DFT results

vacancy-ordered double perovskite PtK2Br6 by TPSS → volume of the conventional unit cell (36 atoms) 1197 Å³
RhBaO6Cl (P312) by r2SCAN meta-GGA (remark: doubtful: two programs disagree under PBEsol) → conventional cell volume 123.2 Å³, number of formula units Z 1, volume per atom 13.68 Å³
NbP (Fm-3m) by GGA-PBEsol → unit cell volume (Z = 4) 126.5 Å³, volume per atom 15.81 Å³
ZrZnF6 (R-3) by r2SCAN meta-GGA → unit cell volume (hexagonal axes, 24 atoms) 352.3 Å³